Computed values

Compound	Space group	Functional	Average volume per atom [Å³/atom]
Al3Os2	#139	r²SCAN	13.7
Ag3PSe4	#215	PBEsol	24.3
PtRh2Ru	#119	HSE06	13.8
AlZnTi3	#63	PET-OMat-S (machine-learned potential)	16.2